Ni$_2$Sc$_2$O$_7$ [Fd$\bar{3}$m], scandium interstitial (Sc$_{\mathrm{i}}$) / r2SCAN with HSE06 band edges / ZPL energy for hole capture by the +2 charge state: 1.62 eV / structural relaxation energy after a defect of charge +2 captures a hole: 1.24 eV
Ga5PAsSb3 [R3m] / PBEsol / frequency of the lowest Γ-point optical mode (negative values denote imaginary frequencies): 34.87 cm-1